With a learned potential, harmonic, at constant volume, on a structure that the potential relaxed and DFT didn't, we obtain for alpha-lithium aluminate (LiAlO2) [R-3m] a MLIP harmonic CV(298 K) of 66.0 J/(mol K). Measurements on it find a heat capacity of 67.83 J/(mol K) (α, 298.15 K).